{"formula": "Pt1 Se2", "sg": "R-3m", "xc": "r2SCAN", "magnetic moment per formula unit [μB]": 0.00}
{"formula": "BaCrSe3", "sg": "P21/c", "xc": "r²SCAN+rVV10", "remark": "the magnetic order is undecided", "magnetic moment per formula unit [μB]": 3.0}
{"formula": "Heusler Mn2VGa", "xc": "rev-vdW-DF2", "magnetic moment per formula unit [μB]": 1.95}
{"formula": "C2 Na1 O6 Y1", "sg": "R-3", "xc": "r2SCAN", "magnetic moment per formula unit [μB]": 0.00}
{"formula": "Mn1 O2 Zn1", "sg": "I-42m", "xc": "r²SCAN+U", "magnetic moment per formula unit [μB]": 0.00}
{"formula": "Fe1 Mn7 N1 O18", "sg": "P1", "xc": "r²SCAN+U", "magnetic moment per formula unit [μB]": 0.00}
{"formula": "Cu7 Ga1", "sg": "Fm-3m", "xc": "r2SCAN", "magnetic moment per formula unit [μB]": 0.00}
{"formula": "GaAlSb2", "sg": "R3m", "xc": "r²SCAN+rVV10", "magnetic moment per formula unit [μB]": 0.00}
{"formula": "SrReN3", "sg": "C2/c", "xc": "r2SCAN", "magnetic moment per formula unit [μB]": 0.00}
{"formula": "Ca1 I3 Tl1", "sg": "Pm-3m", "xc": "r²SCAN+rVV10", "magnetic moment per formula unit [μB]": 0.00}
{"formula": "Ni3 Sc3 Si1", "sg": "Cmcm", "xc": "r2SCAN", "magnetic moment per formula unit [μB]": 0.00}
{"formula": "As1 Fe2", "sg": "P4/nmm", "xc": "LAK", "remark": "in its own antiferromagnetic order", "magnetic moment per formula unit [μB]": 0.00}
{"formula": "Hf1 Sb1 Ti2", "sg": "P42/mmc", "xc": "r2SCAN", "remark": "the magnetic order is undecided", "magnetic moment per formula unit [μB]": 2.30}
{"formula": "NaPTeO5", "sg": "P-1", "xc": "r2SCAN", "magnetic moment per formula unit [μB]": 0.00}
{"formula": "As4 Fe1 Mn3", "sg": "P2/m", "xc": "r2SCAN", "magnetic moment per formula unit [μB]": 13.18}
{"formula": "Mn3 Ni1 O8 Zn1", "sg": "R-3m", "xc": "r²SCAN+U", "magnetic moment per formula unit [μB]": 7.00}
{"formula": "Heusler Cu2MnIn", "xc": "HSEsol", "magnetic moment per formula unit [μB]": 4.39}
{"formula": "γ-GeSe", "xc": "r²SCAN+rVV10", "magnetic moment per formula unit [μB]": 0.00}
{"formula": "InAlSiS4", "sg": "I222", "xc": "PBEsol", "magnetic moment per formula unit [μB]": 0.00}
{"formula": "BaEr2NiO5", "sg": "Immm", "xc": "r²SCAN+U", "remark": "4f moments left out", "magnetic moment per formula unit [μB]": 0.00}
{"formula": "Mn1 O4 Pt1", "sg": "C2/m", "xc": "PBEsol+SOC", "remark": "another spin order may be lower", "magnetic moment per formula unit [μB]": 2.99}
{"formula": "Mg1 N1 O1 Se3 Y3", "sg": "P21/m", "xc": "r²SCAN+rVV10", "magnetic moment per formula unit [μB]": 0.00}
{"formula": "Ca3 O32 Pt1 V12", "sg": "P1", "xc": "HSE06", "remark": "the magnetic order is undecided", "magnetic moment per formula unit [μB]": 4.00}
{"formula": "NaLiV3O7", "sg": "Fmmm", "xc": "r2SCAN", "magnetic moment per formula unit [μB]": 0.00}